Computed values

Formula; Space group; System; Functional; Remark; Result
NaAlS2; P-3m1, No. 164; -; DFT-PBEsol; -; "elastic constant C33 116.7 GPa; elastic constant C44 28.48 GPa; Poisson's ratio (Hill average) 0.242; longitudinal speed of sound in a polycrystal 6.580 km/s; transverse speed of sound in a polycrystal 3.841 km/s; elastic Debye temperature 485.4 K"
Y8InS4; I4/m, No. 87; -; r2SCAN+rVV10; -; "permittivity at 633 nm (ε1) 0.03; permittivity at 633 nm (ε2) 11"
YScO3/LaGaO3 on SrTiO3(001); -; -; a dielectric-dependent hybrid+SOC; this method failed a lab check: barrier for electrons; electron barrier from the first layer into the second -1.107 eV
Rb3AgSi4; Pmmn; -; DFT-r2SCAN; -; "hole mass (along c) 0.21 m_e; hole mass (along a) 2.5 m_e"
ordered MnS0.75Se0.25; Cm, No. 8; with the lattice vectors of Cd4S3Se; DFT-PBEsol; -; magnetic moment 2.50 μB per atom
MgCrAu6; P4/mmm; -; DFT-r2SCAN; -; "field gradient Vzz (Mg) -0.05 ×10²¹ V/m²; field gradient's asymmetry (Mg) 0.00; quadrupole coupling size (Mg) 0.245 MHz; highest NQR line (Mg) 0.073 MHz; field gradient Vzz (Cr) -0.13 ×10²¹ V/m²; field gradient's asymmetry (Cr) 0.00"
Mg9InSn2; P4/mmm, No. 123; neutral Sn self-interstitial, pure-element reservoirs, 24-atom supercell; AM05; doubtful: it includes the strain energy of another functional's geometry; formation energy 2.51 eV
Cu3Ga; P63/mmc, No. 194; -; DFT-r2SCAN; -; "adsorption energy of H2O by r2SCAN -0.35 eV; adsorption energy of NH3 by r2SCAN -0.61 eV; adsorption energy of H2O less that of NH3 by r2SCAN 0.262 eV"
Ba2LaRh4Sb3; P-4m2, No. 115; -; DFT-r2SCAN; -; magnetic moment 0.06 μB per atom
Mg5Ag4Zn2; P-1; -; DFT-r2SCAN; -; "mean Bader basin volume (Mg) 6.8 Å³; mean Bader basin volume (Ag) 29.6 Å³; mean Bader basin volume (Zn) 21.3 Å³"
KNa2SbCl6; R3, No. 146; -; r2SCAN+rVV10; -; band centre from the valence band top (filled shells, Cl 3p) -1.94 eV
CuNi5S8; F-43m, No. 216; -; DFT-r2SCAN; -; "mean Bader charge (Cu) 0.60 e; mean Bader charge (Ni) 0.73 e; mean Bader charge (S) -0.53 e"
ScSbSeTe2; C2/m, No. 12; -; optB88-vdW; -; calculated band gap 0.72 eV
TlBiVCl6; P-31c, No. 163; -; r2SCAN+U+rVV10; -; Curie Weiss temperature -2.1 K
Y2Ni6Ga; C2/m, No. 12; -; DFT-r2SCAN; -; "interband ε2 (0.5 eV) 78; interband ε2 (0.75 eV) 67; interband ε2 (1 eV) 48; interband ε2 (1.25 eV) 38; interband ε2 (1.5 eV) 27; interband ε2 (2 eV) 18"
Sc6MoO12; R-3, No. 148; Mo self-interstitial; r2SCAN with HSE06 band edges; further charges may be stable; "unpaired electrons (charge +6) 0.00; unpaired electrons (charge +5) 1; unpaired electrons (charge +4) 0.00; unpaired electrons (charge +3) 1; unpaired electrons (charge +2) 0.00"